Simulation summary

- CaPb3 (Pm-3m): LDA volume of the unit cell 110.8 Å³, number of formula units Z 1
- WAlB MAB phase: PBEsol volume of the unit cell 138.0 Å³, number of formula units Z 4
- LiHfIrGe (F-43m): LDA volume of the unit cell (16 atoms) 232.1 Å³, volume per atom 14.50 Å³
- Sc3LiIn3Si2 (P-62m): HSE06 volume of the unit cell (Z = 1) 173.8 Å³
- ZrSi5N8 (I-4): PET-OMat-S (machine-learned potential) volume of the unit cell (28 atoms) 300.8 Å³
- Hf2GeSiO8 (I-4m2): r²SCAN volume of the unit cell (24 atoms) 268.7 Å³
- rock-salt TmP: r²SCAN volume of the unit cell (Z = 4) 173.4 Å³
- Hg5SeTe4 (I-4): Stillinger-Weber (force field) volume of the unit cell 650.5 Å³, number of formula units Z 2
- MgZnO2 (Pmn21): rigid-ion Morse (force field) volume of the unit cell 189.5 Å³, number of atoms in the cell 16, volume per atom 11.85 Å³
- Si3As4 (P-43m): r²SCAN volume of the unit cell (7 atoms) 151.2 Å³
- GeSnSe2 (P4mm): LDA volume of the unit cell 95.32 Å³, number of formula units Z 1, volume per atom 23.83 Å³
- KCoS2 (R3m): r2SCAN+rVV10 volume of the unit cell (hexagonal axes, 12 atoms) 217.1 Å³, volume per atom 18.09 Å³